r2SCAN + spin-orbit coupling gives Ag₃SiP₇ (#11) (remark: The undoped crystal's own electrons and holes change the coefficient by 10 μV/K or more up to 10¹⁸ per cm³ at 600 K and up to 10¹⁹ at 900 K, and the second set's often at heavier doping and lower temperature too. Those values hang on the gap, and on giving electrons and holes the same relaxation time. r2SCAN usually makes a gap too narrow. HSE06 gives these bands a gap of 0.96 eV) an undoped σ/τ along the least conducting axis at room temperature of 1.5e-05 ×10¹⁸ per Ω m s, an undoped σ/τ along the least conducting axis at 600 K of 0.014 ×10¹⁸ per Ω m s and an undoped σ/τ along the least conducting axis at 900 K of 0.19 ×10¹⁸ per Ω m s.

r2SCAN meta-GGA gives β-Li3PO4 (Pmn21) a highest linear electro-optical (Pockels) coefficient of 0.98 pm/V, a maximum n³r of 3.80 pm/V and a max. EO figure of merit n³r/ε_r (ε_r parallel to the field) of 0.66 pm/V.

r2SCAN0 gives Sc4In3N7 (Imm2) a theoretical maximum gap around the Fermi energy of 3.221 eV and a theoretical energy separation between the highest filled and lowest empty states of 3.221 eV.

PBEsol+D3(BJ) gives In₅Al₃N₄Sb₄ (#160) a N(E) within ~0.4 eV of E_F of 0.323 states/eV per atom.

r2SCAN+U predicts that FeHf(SO₄)₃ (#9) has an E_f of -1.99 eV atom⁻¹.

r2SCAN+rVV10 predicts that GaSiTe₃ (#12) has a theoretical min. direct gap of 1.02 eV and a theoretical band gap including spin-orbit coupling of 0.41 eV.

r2SCAN meta-GGA predicts that Mg₄RhPd₂Au (#166) has a volume-normalised absorption cross-section of a small spherical particle in water over 400–700 nm of 25 μm²/μm³ and a volume-normalised absorption cross-section of a small spherical particle in water over 700–1350 nm of 4.3 μm²/μm³.

DFT (PBEsol) gives Ca₂MgAsSb (#36) a hole effective mass m_h* harmonically averaged over directions of 0.464 m0, a Hill shear modulus of 25.95 GPa, a Young's modulus E in the Hill approximation of 64.65 GPa, a polycrystalline Poisson's ratio ν (Hill average) of 0.246 and a longitudinal wave velocity of the polycrystalline aggregate of 4.571 km/s.

r2SCAN meta-GGA gives Na₂RuO₃ (#15) a mean vibrational wavenumber of the Na sublattice of 233 cm⁻¹, a mean vibrational wavenumber of the Ru sublattice of 243 cm⁻¹ and a mean vibrational wavenumber of the O sublattice of 431 cm⁻¹.

rVV10 predicts that Sb at the Te position (SbTe) in Mg₂TeCl₂ (#166) (25% Sb) has a theoretical maximum gap around the Fermi energy of 0.418 eV and a theoretical energy separation between the highest filled and lowest empty states of 0.000 eV.

r2SCAN meta-GGA gives a (101̄0)-oriented surface of 2H-ZnSe (top layer ZnSe, then ZnSe) a directionally averaged tensile surface stress of 0.2 N/m.

r2SCAN meta-GGA gives LaAg₂Zn₂ (#139) an E_f of -0.26 eV atom⁻¹.

r2SCAN with HSE06 band edges predicts that Zn on Se's site in ZnBe3Se4 (P-43m) (in the growth that favours it most) has a formation energy at the VBM for charge state +2 of 0.17 eV, a formation energy at the VBM for charge state +1 of 1.53 eV, a formation energy at the VBM for charge state 0 of 3.61 eV, a formation energy at the VBM for charge state -1 of 5.98 eV, a formation energy at the VBM for charge state -2 of 9.45 eV and a formation energy at the VBM for charge state -3 of 13.97 eV.

r2SCAN meta-GGA predicts that Np2P2H (Ibam) has a crystallographic density D_x of 9.50 g cm⁻³, an energy above the convex hull of competing phases of -28 meV atom⁻¹, an energy of cohesion of 4.79 eV atom⁻¹ and a density of states at the Fermi level of 0.34 per eV per atom.

r2SCAN meta-GGA gives Ba₂ZnIn₂ (#12) a single-crystal elastic constant C11 of 47.6 GPa, a single-crystal elastic constant C12 of 20.5 GPa, a single-crystal elastic constant C13 of 12.9 GPa, a single-crystal elastic constant C22 of 47.0 GPa, a single-crystal elastic constant C23 of 16.9 GPa and a single-crystal elastic constant C33 of 52.9 GPa.

r2SCAN+U gives CsTl₂CeCl₆ (#14) a μ_0M_s of 0.032 T.